Calculated properties

MgTiRh in P4/nmm, #129 by r²SCAN → ρλ along the worst axis 32.5 ×10⁻¹⁶ Ω m²
Cs₃Ru₂As₃ in P2₁/m, #11 by r²SCAN+rVV10 → ρλ along the worst axis 99.8 ×10⁻¹⁶ Ω m²
Y₂Ni₁₂P₇ in P3̄, #147 by r²SCAN → ρλ along the worst axis 33.1 ×10⁻¹⁶ Ω m²
CaZrSb₂ in R3̄m, #166 by r²SCAN+rVV10 → ρλ along the worst axis 66.4 ×10⁻¹⁶ Ω m²
Ti4NbRu5 in P4/mmm by r²SCAN → ρλ along the worst axis 30.5 ×10⁻¹⁶ Ω m²
TiTaMo₆ in P4/mmm, #123 by r²SCAN → ρλ along the worst axis 8.20 ×10⁻¹⁶ Ω m²
Ta₆VW in Cmmm, #65 by r²SCAN → ρλ along the worst axis 11.1 ×10⁻¹⁶ Ω m²
LaAm₃N₄ in Cmmm, #65 by r²SCAN → ρλ along the worst axis 46.2 ×10⁻¹⁶ Ω m², current spin polarisation P 100 %
NiIr₃ in I4/mmm, #139 by r²SCAN → ρλ along the worst axis 10.4 ×10⁻¹⁶ Ω m², current spin polarisation P -6 %
MgRu₂Si₂ in I4/mmm, #139 by r²SCAN → ρλ along the worst axis 51.6 ×10⁻¹⁶ Ω m²
Zr₃Mn₂Rh in P4/mmm, #123 by r²SCAN → ρλ along the worst axis 86.1 ×10⁻¹⁶ Ω m²
TiFePt₆ in P4/mmm, #123 by r²SCAN → ρλ along the worst axis 21.7 ×10⁻¹⁶ Ω m²
CoNiRh₄ in C2/m, #12 by r²SCAN → ρλ along the worst axis 21.7 ×10⁻¹⁶ Ω m²
ordered AgGa₀.₅Al₀.₅ in R3m, #160 by r²SCAN → ρλ along the worst axis 12.5 ×10⁻¹⁶ Ω m²
Y₆CuS₅ in C2/m, #12 by r²SCAN → ρλ along the worst axis 40.0 ×10⁻¹⁶ Ω m²
Ni₁₂Sn₃Te in P4/mmm, #123 by r²SCAN → ρλ along the worst axis 66.1 ×10⁻¹⁶ Ω m²
YCuZn₆ in R3̄m, #166 by r²SCAN → ρλ along the worst axis 24.1 ×10⁻¹⁶ Ω m²
Ca₃LaMg₂ in Pmc2₁, #26 by r²SCAN → ρλ along the worst axis 30.7 ×10⁻¹⁶ Ω m², current spin polarisation P 5 %
BaIn₃Bi₃ in R3̄, #148 by r²SCAN+rVV10 → ρλ along the worst axis 432 ×10⁻¹⁶ Ω m²
Sc₂PtGe₂ in P4/mbm, #127 by r²SCAN → ρλ along the worst axis 44.7 ×10⁻¹⁶ Ω m²
Y₄Cu₂AuSb₈ in I4̄2m, #121 by r²SCAN → ρλ along the worst axis 38.0 ×10⁻¹⁶ Ω m²
europium dicarbide in I4/mmm, #139 by r²SCAN → ρλ along the worst axis 157 ×10⁻¹⁶ Ω m²
Sc8GeAs3Te4 in R-3m by r²SCAN → ρλ along the worst axis 37.1 ×10⁻¹⁶ Ω m²
TaFe2Rh in P4/mmm by r²SCAN → ρλ along the worst axis 13.1 ×10⁻¹⁶ Ω m², current spin polarisation P -56 %